Simulation summary

We ran DFT (r2SCAN) on SnP (P-3m1) (no spin) and found that its ρ_calc is 4.59 g/cm3, its E_coh per atom is 3.29 eV/atom and its total density of states (TDOS) at E_F is 0.028 per eV per atom. As measured, SnP (hexagonal) has a density of 4.98 g/cm³ (298 K).

We ran r2SCAN+rVV10 on monoclinic Na₃LiRu₂O₆ (No. 12) and found that its ρ_calc is 4.99 g/cm3 and its E_coh per atom is 4.58 eV/atom.